crystal	space group	functional	nearest neighbours (H–O) [Å]	nearest neighbours (C–O) [Å]	nearest neighbours (Nd–O) [Å]	nearest neighbours (K–O) [Å]
triclinic K3Nd(C2O4)3·3H2O	P-1	r²SCAN+rVV10	0.97	1.24	2.45	2.65